- trigonal zirconium ditelluride (0001)/trigonal hafnium ditelluride (0001): r2SCAN+rVV10 work of separation 0.347 J/m², shortest distance across 3.98 Å, contact potential 0.153 eV
- K2NiF4-type Ba2ZrS4 (001)/orthorhombic magnesium germanium nitride (100): r2SCAN+rVV10 work of separation 1.41 J/m², shortest distance across 2.37 Å, interface dipole -1.48 eV
- trigonal Rb2PtC2 (10-10)/orthorhombic bismuth metasilicate (100): r2SCAN+rVV10 work of separation 0.365 J/m², shortest distance across 2.93 Å, interface dipole -1.65 eV